* LiEu2(CN2)I3 (Fd-3m): DFT-r2SCAN europium 5d occupation number per atom 0.9, occupied Eu 5d band center relative to the valence band maximum -4.97 eV, europium 4f occupation number per atom 7.0, occupied Eu 4f band center relative to the valence band maximum -0.10 eV, carbon 2p occupation number per atom 1.9, occupied C 2p band center relative to the valence band maximum -7.33 eV
* Cs1 Gd1 Mg1 Te3 (Cmcm): r²SCAN+rVV10 cesium 5p occupation number per atom 6.0, occupied Cs 5p band center relative to the valence band maximum -8.23 eV, gadolinium 5d occupation number per atom 1.9, gadolinium 4f occupation number per atom 7.1, occupied Gd 4f band center relative to the valence band maximum -5.03 eV, tellurium 5s occupation number per atom 1.8
* Ir6 Rh1 V1 (P4/mmm): DFT-r2SCAN vanadium 3d occupation number per atom 3.8, V 3d-band center vs. EF (occupied states) -2.59 eV, rhodium 4d occupation number per atom 8.2, Rh 4d-band center vs. EF (occupied states) -3.31 eV, iridium 5d occupation number per atom 7.8, Ir 5d-band center vs. EF (occupied states) -3.79 eV
* ThCr2Si2-type CeNi2As2: DFT-r2SCAN cerium 5d occupation number per atom 2.4, cerium 4f occupation number per atom 1.2, Ce 4f-band center vs. EF (occupied states) -0.52 eV, nickel 3d occupation number per atom 8.9, Ni 3d-band center vs. EF (occupied states) -2.09 eV, arsenic 4s occupation number per atom 1.5
* C5 Hf4 Nb1 (R-3m): DFT-r2SCAN hafnium 5d occupation number per atom 2.8, niobium 4d occupation number per atom 3.8, carbon 2p occupation number per atom 3.3, C 2p-band center vs. EF (occupied states) -3.33 eV
* Sc1 Te6 Y3 (R-3): r²SCAN+rVV10 yttrium 4d occupation number per atom 1.8, scandium 3d occupation number per atom 1.7, tellurium 5s occupation number per atom 1.7, occupied Te 5s band center relative to the valence band maximum -10.43 eV, tellurium 5p occupation number per atom 4.7, occupied Te 5p band center relative to the valence band maximum -1.99 eV
* ScMg6Ag (P4/mmm): DFT-r2SCAN scandium 3d occupation number per atom 2.3, Sc 3d-band center vs. EF (occupied states) -0.96 eV, silver 4d occupation number per atom 9.9, Ag 4d-band center vs. EF (occupied states) -5.24 eV
* C12H8Ca2O6 (P21/c): r²SCAN+rVV10 hydrogen 1s occupation number per atom 0.6, occupied H 1s band center relative to the valence band maximum -5.56 eV, carbon 2p occupation number per atom 2.7, occupied C 2p band center relative to the valence band maximum -4.87 eV, oxygen 2p occupation number per atom 4.9, occupied O 2p band center relative to the valence band maximum -2.73 eV
* Ag3 Au1 In2 (Cmmm): DFT-r2SCAN silver 4d occupation number per atom 9.8, Ag 4d-band center vs. EF (occupied states) -5.15 eV, gold 5d occupation number per atom 9.7, Au 5d-band center vs. EF (occupied states) -4.81 eV, indium 5s occupation number per atom 1.3, In 5s-band center vs. EF (occupied states) -5.87 eV
* Al2 Au4 Ca1 Sc1 (R-3m): DFT-r2SCAN scandium 3d occupation number per atom 2.0, Sc 3d-band center vs. EF (occupied states) -2.82 eV, gold 5d occupation number per atom 9.7, Au 5d-band center vs. EF (occupied states) -5.23 eV, aluminum 3p occupation number per atom 2.7, Al 3p-band center vs. EF (occupied states) -3.42 eV
* Bi2 Fe1 Pd1 Ti2 (I-42d): DFT-r2SCAN titanium 3d occupation number per atom 2.9, occupied Ti 3d band center relative to the valence band maximum -1.98 eV, iron 3d occupation number per atom 7.0, occupied Fe 3d band center relative to the valence band maximum -2.27 eV, palladium 4d occupation number per atom 9.2, occupied Pd 4d band center relative to the valence band maximum -4.38 eV
* Mg(VO)2(PO4)2 (C2): r²SCAN+U vanadium 3d occupation number per atom 3.0, occupied V 3d band center relative to the valence band maximum -3.73 eV, phosphorus 3p occupation number per atom 1.0, occupied P 3p band center relative to the valence band maximum -6.70 eV, oxygen 2p occupation number per atom 5.0, occupied O 2p band center relative to the valence band maximum -4.39 eV